Simulation summary

RuPr6Br10 in #2
functional: r²SCAN+rVV10
volume of the conventional unit cell: 580.9 Å³
number of atoms in the cell: 17

Hg3Te2Br2 in #199
functional: DFT (PBE)
volume of the conventional unit cell: 976.1 Å³
number of atoms in the cell: 28

AlCoSb in #216
functional: SevenNet-l3i5 (machine-learned potential)
volume of the unit cell: 205.4 Å³
number of atoms in the cell: 12
volume per atom: 17.11 Å³

Ga3Pd2La in #191
functional: DFT (r2SCAN)
cell volume V (Z = 1): 110.0 Å³

Zn5CdO6 in #146
functional: DFT (PBEsol)
unit cell volume (hexagonal axes): 449.9 Å³
number of atoms in the cell: 36

scheelite-type PbWO4 in I41/a
functional: hybrid DFT (HSE06)
unit-cell volume (24 atoms): 366.5 Å³

BaLi2SiSe4 in #121
functional: r²SCAN+rVV10
unit cell volume (16 atoms): 397.4 Å³

Ga3PdRh2Sc3 in #189
functional: DFT (PBEsol)
cell volume V (Z = 1): 148.2 Å³

PtNiO2 in #166
functional: DFT (r2SCAN)
unit cell volume (hexagonal axes): 127.7 Å³
number of formula units Z: 3

Ru3Th7 in #186
functional: DFT (r2SCAN)
cell volume (Z = 2): 541.6 Å³

Ta5TiNb2 in #44
functional: DFT (r2SCAN)
volume of the conventional unit cell: 286.5 Å³
number of formula units Z: 2
volume per atom: 17.91 Å³

GeSiO4 in #18
functional: DFT (PBEsol)
cell volume: 101.5 Å³
number of formula units Z: 2

MgSb4O8 in P1
functional: DFT (r2SCAN)
unit cell volume: 207.9 Å³
number of formula units Z: 1
volume per atom: 15.99 Å³

NiAs-type SnPt
functional: LAK
unit cell volume (4 atoms): 85.00 Å³

La2YbPdPt2Sn3 in Amm2
functional: DFT (r2SCAN)
cell volume (18 atoms): 417.2 Å³
volume per atom: 23.18 Å³

NbS in P-6m2
functional: DFT (r2SCAN)
conventional cell volume (2 atoms): 31.20 Å³
volume per atom: 15.60 Å³

Zr2Hf3N5 in #12
functional: DFT (r2SCAN)
cell volume V: 234.5 Å³
number of formula units Z: 2
volume per atom: 11.73 Å³

zinc blende ZnS in F-43m
functional: PET-OMat-S+D3(BJ) (machine-learned potential)
unit cell volume (Z = 4): 155.7 Å³
volume per atom: 19.46 Å³

disodium peroxide in #64
functional: DFT (r2SCAN)
volume of the conventional unit cell: 205.6 Å³
number of atoms in the cell: 16

AlCuNiCo in #99
functional: DFT (PBEsol)
cell volume V: 45.98 Å³
number of atoms in the cell: 4

ZrCo2NiSi5 in P3m1
functional: GFN1-xTB (tight binding)
volume of the unit cell: 138.4 Å³
number of formula units Z: 1

Y2Ni3 in Cmce
functional: DFT (PBEsol)
volume of the unit cell (Z = 4): 337.0 Å³

m-hafnium(IV) oxide
functional: PBE0
unit cell volume (Z = 4): 138.7 Å³

Cr2SnV3P6O24 in #1
functional: r²SCAN+U
volume of the unit cell (Z = 1): 439.6 Å³

RbCu4F8 in C2/m
functional: DFT (r2SCAN)
unit-cell volume (26 atoms): 454.5 Å³

ZnCsSb in #216
functional: r²SCAN+D3(BJ)
cell volume V: 412.6 Å³
number of formula units Z: 4
volume per atom: 34.38 Å³

awaruite (FeNi3)
functional: hybrid DFT (HSE06)
cell volume V (4 atoms): 45.04 Å³

nickel monosilicide in #59
functional: MACE-MPA-0 (machine-learned potential)
remark: doubtful: it relaxed to a cell whose proportions differ from the given one's by over 8%
unit cell volume: 46.13 Å³
number of formula units Z: 2

Hf3S2Se3Te in #8
functional: r²SCAN+D3(BJ)
conventional cell volume: 454.6 Å³
number of atoms in the cell: 18

SbCoO2S in Pmm2
functional: rev-vdW-DF2
remark: not the ground state
unit cell volume: 72.63 Å³
number of formula units Z: 1
volume per atom: 14.53 Å³

Ta2MoSe4Te2 in P-6m2
functional: rev-vdW-DF2
cell volume (9 atoms): 213.0 Å³

BiLiSi2O6 in #146
functional: SOGGA
unit cell volume (hexagonal axes): 272.5 Å³
number of atoms in the cell: 30